Calculated properties

Calculations on CoCu7 (space group P21/m) with MEAM (force field) yield a cell volume per atom of 11.8 Å^3/atom. Calculations on Pt12ZnIn3 (space group P4/mmm) with r2SCAN meta-GGA yield a cell volume per atom of 15.8 Å^3/atom. With PET-OMat-S (machine-learned potential), we obtain for Ti4RhPd (space group P4/mmm) (-1% biaxial strain in the (001) plane) a cell volume per atom of 15.7 Å^3/atom. With HSE06+D3(BJ), we obtain for Zr2TaS5Te (space group Cm) (biaxial ε∥ = -0.5%, (001) plane) a cell volume per atom of 21.3 Å^3/atom. With r2SCAN+rVV10, we obtain for Tl4UPu3Te8 (space group R-3m) a cell volume per atom of 35.6 Å^3/atom. Calculations on Zr3Pt2AuZn3 (space group P-62m) with r2SCAN meta-GGA yield a cell volume per atom of 17.6 Å^3/atom. Calculations on Na7LiCa8As8 (space group F-43m) with HSE06 hybrid DFT yield a cell volume per atom of 27.3 Å^3/atom. Calculations on IrRh6Cd (space group P4/mmm) with r2SCAN meta-GGA yield a cell volume per atom of 14.4 Å^3/atom. With r2SCAN meta-GGA, we obtain for ZnGaAl3 (space group P21/m) a cell volume per atom of 16.4 Å^3/atom. Calculations on CaIrZnSn (space group Cmc21) with r2SCAN meta-GGA yield a cell volume per atom of 20.4 Å^3/atom. Calculations on HfMo3Se2Te6 (space group P3m1) with r2SCAN+rVV10 yield a cell volume per atom of 25.6 Å^3/atom. With r2SCAN meta-GGA, we obtain for Ni2Au2In (space group P4/mbm) a cell volume per atom of 15.7 Å^3/atom.